First-principles data

MnNi<sub>6</sub>Zn (space group P4/mmm)
functional: PBEsol
current weighted mean free path at 300 K: 20 nm
currents spin polarisation towards the majority: 55 %